Calculated properties

Ta28HgTe4Se4 in I4/mmm / r2SCAN+rVV10 / ρ_calc 13.90 g/cm^3 / energy relative to competing phases 9 meV/atom / energy of cohesion 7.15 eV per atom / density of states at the Fermi level 0.61 per eV per atom
palladium zirconium oxide PdZr15O32 in P1 / r2SCAN / ρ_calc 6.00 g/cm^3 / energy relative to competing phases 46 meV/atom / energy of cohesion 7.25 eV per atom
lanthanum platinum selenide La4PtSe3 in R-3m / r2SCAN+rVV10 / ρ_calc 7.25 g/cm^3 / energy relative to competing phases 30 meV/atom / energy of cohesion 5.88 eV per atom / density of states at the Fermi level 0.67 per eV per atom
magnesium zinc rubidium fluoride MgZnRb2F6 in Fm-3m / r2SCAN / ρ_calc 4.570 g/cm^3 / average nearest-neighbor distance 2.198 Å / a-axis lattice constant 8.166 Å / average nearest-neighbor distance at the 12-coordinate Rb site 2.887 Å